Calculated properties

Formula  Space group  Theory  Result
AuAg$_2$Zn  P4/mmm  optB88-vdW  volume of the conventional unit cell 67.83 Å³; number of atoms in the cell 4
Ba$_3$Sn$_2$O$_7$  Cmmm  HSE06  unit cell volume (Z = 2) 385.6 Å³; volume per atom 16.07 Å³
ThTa2O7  Imma  r2SCAN+rVV10  unit-cell volume (Z = 4) 576.0 Å³
Mg$_4$GeSe$_5$  I4/m  HISS  cell volume V (Z = 2) 416.3 Å³; volume per atom 20.82 Å³
YRuBi  F$\bar{4}$3m  MACE-MPA-0 (machine-learned potential)  unit cell volume 296.9 Å³; number of formula units Z 4
zinc-blende aluminum arsenide  F$\bar{4}$3m  LAK  volume of the conventional unit cell (8 atoms) 188.3 Å³
C8H12S2  Cmce  r2SCAN+rVV10  unit cell volume 793.8 Å³; number of formula units Z 4
BaAl2ZrO6  R32  SevenNet-0+D3(BJ) (machine-learned potential)  unit cell volume (hexagonal axes, Z = 3) 326.9 Å³; volume per atom 10.90 Å³
Ce2ZnNiN  P4/mmm  PBEsol  unit cell volume 88.72 Å³; number of formula units Z 1; volume per atom 17.74 Å³
LiAsCl$_6$  R$\bar{3}$  PET-MAD-S 1.6+D3(BJ) (machine-learned potential)  unit cell volume (hexagonal axes) 520.3 Å³; number of atoms in the cell 24
La(SO$_4$)I  P$\bar{1}$  BEEF-vdW  cell volume V 262.2 Å³; number of atoms in the cell 14
TiAl$_8$  I4/mmm  r²SCAN  unit-cell volume 286.6 Å³; number of formula units Z 2
Sr$_2$Cu$_2$ZnO$_2$S$_2$  I4/mmm  r²SCAN  volume of the unit cell (Z = 2) 283.0 Å³
NbW$_2$SiGe$_5$  Cm  PBEsol  volume of the conventional unit cell (18 atoms) 269.4 Å³
Cu$_2$MoO$_4$  I$\bar{4}$  r²SCAN  unit cell volume (14 atoms) 192.5 Å³; volume per atom 13.75 Å³
Cu$_2$Al$_2$SiGeSe$_8$  C2  PBEsol  conventional cell volume 640.3 Å³; number of formula units Z 2; volume per atom 22.87 Å³